Computed values

formula, symmetry, system, theory, remark, energy of substitution [eV]
LaYSeS, R3m, "Hf substituting for Y, 1 in 7", LDA, doubtful: it includes the strain energy of another functional's geometry, 1.86
CaZn11, I41/amd, "Al_Zn (site 3 of 3), sublattice concentration 1/22", r2SCAN+D3(BJ), doubtful: it includes the strain energy of another functional's geometry, 0.17